First-principles data

Compound & Symmetry & Functional & Result \\
\hline
Ag$_3$BeCuSSe$_7$Si$_2$Zn & No. 1 & r²SCAN & unit cell volume (16 atoms) 352.3 Å³ \\
Ag$_2$AuZn & No. 123 & r²SCAN+SOC & unit cell volume 65.73 Å³; number of formula units Z 1 \\
NiPt & No. 221 & AM05 & unit cell volume (Z = 1) 25.37 Å³; volume per atom 12.68 Å³ \\
ordered Ge$_{0.9}$Si$_{0.1}$ & No. 119 & GGA-PBEsol & unit cell volume (20 atoms) 449.2 Å³ \\
ordered Ge$_{0.8}$Si$_{0.2}$ & No. 166 & GGA-PBEsol & cell volume V (hexagonal axes) 665.2 Å³; number of atoms in the cell 30 \\
GeS$_4$Sc$_5$ & No. 87 & r²SCAN & volume of the conventional unit cell 367.4 Å³; number of formula units Z 2 \\
AlSnTi$_4$ & No. 12 & r²SCAN+SOC & unit cell volume 209.3 Å³; number of atoms in the cell 12; volume per atom 17.44 Å³ \\
Ag$_2$CdMg & No. 123 & LDA & volume of the conventional unit cell 68.47 Å³; number of formula units Z 1 \\
B$_6$Sr & No. 221 & r²SCAN+D3(BJ) & cell volume 72.78 Å³; number of atoms in the cell 7 \\
alpha-Mg$_2$O$_7$V$_2$ & - & HSE & unit-cell volume 516.1 Å³; number of atoms in the cell 44 \\
1T-S$_2$Ti & - & r²SCAN+D3(BJ) & conventional cell volume (3 atoms) 57.15 Å³ \\
Na$_2$Nb$_4$O$_{11}$ & No. 35 & r²SCAN & unit cell volume (34 atoms) 444.4 Å³; volume per atom 13.07 Å³ \\
F$_2$RaSr & No. 166 & r²SCAN & volume of the unit cell (hexagonal axes, 12 atoms) 363.1 Å³; volume per atom 30.25 Å³ \\
BiIO$_4$ & No. 29 & HSE06+D3 & unit cell volume (24 atoms) 347.5 Å³ \\
Al$_2$BaO$_8$Si$_2$ & No. 93 & GGA-PBEsol & unit cell volume 434.2 Å³; number of atoms in the cell 26 \\
N$_4$Ta$_3$W & No. 164 & PET-OMAD-S (machine-learned potential) & unit cell volume (Z = 1) 83.79 Å³ \\
MoNb & No. 65 & LDA & unit cell volume (4 atoms) 63.59 Å³ \\
OPTbZn & No. 166 & HSE06+D3 & unit cell volume (hexagonal axes, Z = 6) 383.8 Å³ \\
AgSbS2 & Pnma & r²SCAN & unit cell volume 363.0 Å³; number of formula units Z 4; volume per atom 22.69 Å³ \\
C$_3$PSi$_{28}$ & No. 217 & B3LYP & unit cell volume (Z = 2) 1171 Å³; volume per atom 18.29 Å³ \\
B4PN3 & P-43m & GGA-PBE & conventional cell volume (Z = 1) 59.14 Å³ \\
Ir$_5$Re$_4$Zn & No. 187 & GGA-PBE & volume of the unit cell (10 atoms) 145.5 Å³ \\
CGeSi$_2$ & No. 31 & GGA-PBEsol & unit cell volume (8 atoms) 118.2 Å³; volume per atom 14.77 Å³ \\
As$_3$BGa$_3$N & No. 38 & GGA-PBEsol & unit cell volume (16 atoms) 274.9 Å³; volume per atom 17.18 Å³ \\